Computed values

| Formula | Symmetry | Theory | Formation energy [eV per atom] |
|---|---|---|---|
| orthorhombic Ba₂Au₃Ge | Pmm2, No. 25 | DFT-r2SCAN | -0.7 |